Computed values

With r²SCAN+U+rVV10, we obtain for RbCu4Cl7 (space group Pmn21) a net magnetic moment μ of 0.17 Bohr magnetons per atom.